Calculated properties

Q: What does r2SCAN + SOC give for CaIrIn4 in Pmma (remark: The undoped crystal's own electrons and holes change the coefficient by 10 μV/K or more up to 10²¹ per cm³ at 300 K, up to 10²¹ at 600 K and up to 10²¹ at 900 K, and the second set's often at heavier doping and lower temperature too. Those values, of which some even have their sign reversed, hang on the overlap, and on giving electrons and holes the same relaxation time. HSE06 gives these bands no gap)?
A: The undoped conductivity over relaxation time (c, 300 K) is 180 ×10¹⁸ per Ω m s, the undoped conductivity over relaxation time (c, 600 K) is 180 ×10¹⁸ per Ω m s and the undoped conductivity over relaxation time (c, 900 K) is 180 ×10¹⁸ per Ω m s.

Task: estimate the r2SCAN+rVV10 shifted to the HSE06 gap result for C10H20Cl2N2O2Si2 in P21/c.
Answer: refractive index at long wavelengths 1.66, electronic permittivity 2.74, refractive index at 589 nm 1.67, birefringence at long wavelengths 0.103, birefringence at 589 nm 0.112 and Abbe number 49

Q: What does r2SCAN meta-GGA give for cadmium oxide in R3m?
A: The shear modulus is 16.4 GPa, the Young's modulus is 46.8 GPa, the Poisson ratio is 0.43, the density is 6.54 g/cm³, the hydrostatic bulk modulus is 106 GPa and the universal anisotropy index is 0.37.
As measured, CdO (Fm-3m) has a bulk modulus of 140 GPa. As measured, CdO (rock-salt, Fm-3m) has a density of 8.2 g/cm³.

Q: What does DFT-LDA give for BiGa2FeO6 in R3 (remark: not the ground state; doubtful: it includes the strain energy of another functional's geometry)?
A: The formation energy is -1.7 eV/atom.

Q: What does r2SCAN+rVV10 give for Sr2BiBr in R-3m?
A: The nearest neighbours (Sr–Bi) is 3.27 Å and the nearest neighbours (Sr–Br) is 3.40 Å.

Q: What does r2SCAN meta-GGA give for MnPd14In in P4/mmm?
A: The volume is 15 Å³/atom.

Q: What does r2SCAN meta-GGA give for Sc4GaO in Cmcm?
A: The reflectance (450 nm) is 48 %, the reflectance (550 nm) is 50 %, the reflectance (633 nm) is 53 % and the reflectance (650 nm) is 53 %.

Q: What does r2SCAN meta-GGA give for scandium monocarbide in Pnma?
A: The logarithmic mean energy of the phonons that couple in r2SCAN is 36.6 meV, the London penetration depth without defects in r2SCAN is 127 nm, the coherence length without defects in r2SCAN is 231 nm, the spread of the superconducting gap over the Fermi surface in r2SCAN is 64 % and the product of λ and the phonons' mean square energy in r2SCAN is 804 meV².

Q: What does r2SCAN+rVV10 give for a h-YInO3(11-20)/cubic SiGe(110) stack?
A: The work of separation is 1.49 J/m², the shortest distance across is 1.64 Å and the interface dipole is -0.758 eV.

Task: estimate the r2SCAN+rVV10 result for La3YBi5 in P63/mcm.
Answer: unscreened plasma energy of free electrons 3.42 eV, least unscreened plasma energy over polarisations 2.19 eV, lowest plasmon 13.15 eV, sunlight absorbed by an opaque piece 50 %, daylight through a 10 nm film 22 % and width of hyperbolic range 0.00 eV

Task: estimate the r2SCAN+rVV10 result for LaSb2P in Pm.
Answer: permittivity at 633 nm (ε1) 1.9 and permittivity at 633 nm (ε2) 19

Q: What does r2SCAN+rVV10 give for Tl2PtAs2S6 in P-3?
A: The nearest neighbours (As–S) is 2.26 Å, the nearest neighbours (Pt–S) is 2.39 Å and the nearest neighbours (Tl–As) is 3.15 Å.

Q: What does HSE06 hybrid DFT give for the (010) surface of Ir2Rh3 in P21/m (3.8 Å thick)?
A: The theoretical band gap is 0.0 eV.

Q: What does BLYP give for BaMg2AgGe in I4mm (remark: doubtful: it includes the strain energy of another functional's geometry)?
A: The formation energy is -0.5 eV/atom.

Task: estimate the DFT (PBEsol) result for Sc6AgGaC2 in Fm-3m.
Answer: formation energy -0.5 eV/atom

Task: estimate the r2SCAN+rVV10 result for MgSnO2(OH)2 in Pm.
Answer: density 4.39 g/cm³, energy above competing phases 77 meV/atom and cohesive energy 4.54 eV/atom

Q: What does r2SCAN meta-GGA give for Ti2CoRhBi2 in Pm?
A: The theoretical least direct gap with spin-orbit coupling is 0.79 eV.

Task: estimate the HSE06 hybrid DFT result for NaAgV2O4F4 in P2/c.
Answer: theoretical band gap 3.1 eV

Q: What does HSE06 hybrid DFT give for the (11-20) surface of BaSrMgPd in R3m (6.9 Å thick)?
A: The work function is 2.7 eV.

Q: What does r2SCAN0 give for SrTaH7 in P21/m?
A: The theoretical band gap is 3.5 eV.

Q: What does r2SCAN+DMFT at 600 K with a fixed double counting, paramagnetic, with an assumed rate for phonons give for CoCu in P-3m1 (double counting: fixed, bands: r2scan, kelvin: 600) (remark: with mostly assumed scattering)?
A: The resistivity at 600 K by DMFT is 33 μΩ cm and the Seebeck coefficient at 600 K by DMFT is 0.0 μV/K.

Task: estimate the r2SCAN meta-GGA result for TiMnGa2 in P4/mmm.
Answer: largest atomic moment 3.55 μB, magnetisation 0.59 T, size of the spin polarisation at Fermi level 15 % and lead of parallel spins over the best other order 46 meV per magnetic atom

Task: estimate the HSE06 + SOC result for Zr2Ni2InBi in I-42d.
Answer: undoped conductivity over relaxation time (300 K) 0.00027 ×10¹⁸ per Ω m s, undoped conductivity over relaxation time (600 K) 0.10 ×10¹⁸ per Ω m s and undoped conductivity over relaxation time (900 K) 0.94 ×10¹⁸ per Ω m s

Q: What does r2SCAN meta-GGA give for W2ZrS5Te in P3m1 (remark: doubtful: it includes the strain energy of another functional's geometry)?
A: The formation energy is -0.9 eV/atom.

Task: estimate the DFT (PBEsol) result for YAgCd in C2/m (in the YAgAl lattice).
Answer: mean distance to the nearest neighbour 2.749 Å and mean distance from the Cd site to its 10 nearest neighbours 3.017 Å

Task: estimate the r2SCAN+rVV10 shifted to the HSE06 gap result for Cs4SeF2 in Cmcm.
Answer: refractive index at long wavelengths 1.81, electronic permittivity 3.28, refractive index at 589 nm 1.88, birefringence at long wavelengths 0.025, birefringence at 589 nm 0.038 and Abbe number 14

Q: What does r2SCAN+rVV10 give for CH5Br3SZn in P1?
A: The volume is 18 Å³/atom.

Task: estimate the HSE06 + SOC result for holes in La2Te4O11 in C2/c.
Answer: Seebeck coefficient at 600 K (doping 1e+18 per cm³) 669 μV/K, Seebeck coefficient at 600 K (doping 1e+19 per cm³) 471 μV/K, Seebeck coefficient at 600 K (doping 1e+20 per cm³) 276 μV/K and Seebeck coefficient at 600 K (doping 1e+21 per cm³) 108 μV/K

Task: estimate the HSE06 + SOC result for mobile holes (h⁺) in SrZr4(AsO4)6 in R-3 (remark: The holes are so heavy that they may hop rather than move in bands, which the calculation assumes).
Answer: Seebeck coefficient at 600 K (doping 1e+18 per cm³) 816 μV/K, Seebeck coefficient at 600 K (doping 1e+19 per cm³) 618 μV/K, Seebeck coefficient at 600 K (doping 1e+20 per cm³) 419 μV/K and Seebeck coefficient at 600 K (doping 1e+21 per cm³) 219 μV/K

Q: What does r2SCAN meta-GGA give for MgFeAl4 in Pmma (remark: metallic, and in good metals electrons carry most of the heat)?
A: The bulk over shear modulus is 1.71, the longitudinal sound speed is 6.72 km/s, the transverse sound speed is 3.86 km/s, the mean sound speed is 4.28 km/s, the Debye temperature is 506 K and the minimum lattice thermal conductivity is 1.3 W/(m K).

Q: What does r2SCAN meta-GGA give for the (001) surface of calcium thiogallate in Imma?
A: The surface ionization energy is 6.7 eV.

Q: What does r2SCAN meta-GGA give for Gd2SnH2 in I4/mmm?
A: The reflectance (450 nm) is 51 %, the reflectance (550 nm) is 44 %, the reflectance (633 nm) is 45 % and the reflectance (650 nm) is 45 %.